Simulation summary

We ran rev-vdW-DF2 on PtVS₂Te₂ [P2/m, #10] and found that its unit-cell volume is 133.9 Å³ and its number of atoms in the cell is 6.